Calculated properties

Crystal	Symmetry	Case	Method	Remark	Result
Cs2I4Mg	No. 139	-	vdW-DF-C09	-	m_h* (harmonic average over directions) 1.095 mₑ
Mo2Se4Te2W	No. 156	+3.6% uniaxial strain along [11-20], other dimensions held	rev-vdW-DF2	-	m_h* (harmonic average over directions) 0.751 mₑ; E_strain 12.91 meV/atom; σ (uniaxial, tension positive) 4.924 GPa
SbScSe3	No. 9	-	DFT-PBEsol	-	m_h* (harmonic average over directions) 0.412 mₑ
In2AuAlSb2P2	P1	-	DFT-PBEsol	-	m_h* (harmonic average over directions) 0.149 mₑ
Cd2GeTe4	I-4	-	HLE17	-	m_h* (harmonic average over directions) 0.301 mₑ
BrCl2Rb3	No. 164	-	WC	doubtful	m_h* (harmonic average over directions) 2.421 mₑ
B3Br2ClO9Sn6	No. 146	-	LAK	-	m_h* (harmonic average over directions) 1.162 mₑ; energy relative to the composition-weighted average of Sn2BO3Br and Sn2BO3Cl in their P321 forms 1.861 meV/atom
BrIK	No. 12	-	mBEEF	doubtful	m_h* (harmonic average over directions) 2.550 mₑ
FHMg	No. 31	-	DFT-PBEsol	-	m_h* (harmonic average over directions) 1.244 mₑ; median optical transition energy E_med 8.415 eV
Be2Cd2STe3	No. 25	-	PBEsol+D3(BJ)	-	m_h* (harmonic average over directions) 0.258 mₑ
ZrP2O6Cl2	P-3m1	-	HSE06+D3(BJ)	doubtful	m_h* (harmonic average over directions) 4.935 mₑ
KPo2Sc	No. 194	-	DFT (r2SCAN)	-	m_h* (harmonic average over directions) 0.278 mₑ
C8H12O4	No. 2	at 6 GPa	r²SCAN+D3(BJ)-ATM	-	m_h* (harmonic average over directions) 1.966 mₑ
C11H13ClN2O	No. 2	+0.5% uniaxial strain along [100]	r²SCAN+D4	doubtful	m_h* (harmonic average over directions) 5.467 mₑ
scheelite-type CaO4W	-	+2% biaxial strain in the (100) plane	DFT-PBEsol	doubtful	m_h* (harmonic average over directions) 2.020 mₑ
Sr5CdO6	C2/m	-	DFT-PBEsol	doubtful	m_h* (harmonic average over directions) 1.484 mₑ
C12H16CdN2S8	C2/m	+1.6% biaxial strain in the (010) plane, other dimensions held	r²SCAN+D3(BJ)	doubtful	m_h* (harmonic average over directions) 2.992 mₑ
Ba4CaTe5	No. 166	-	DFT-PBEsol	-	m_h* (harmonic average over directions) 0.415 mₑ
AgB2LiSe4	No. 82	-	DFT-PBEsol	-	m_h* (harmonic average over directions) 0.797 mₑ; G_H 27.45 GPa; Hill-averaged Young's modulus 72.93 GPa; elastic stiffness constant C11 112.5 GPa; elastic stiffness constant C12 50.12 GPa
CdCsLiSe2	No. 119	-	LAK	-	m_h* (harmonic average over directions) 0.752 mₑ
K3NaSe4Zn2	No. 8	-	DFT (r2SCAN)	-	m_h* (harmonic average over directions) 0.972 mₑ
O6P2W	No. 12	-	DFT (r2SCAN)	doubtful	m_h* (harmonic average over directions) 2.322 mₑ
Be4OSe3	No. 38	-	r²SCAN-L	-	m_h* (harmonic average over directions) 0.446 mₑ
MgCdZn3Te5	Cm	-	r²SCAN+rVV10+SOC	-	m_h* (harmonic average over directions) 0.225 mₑ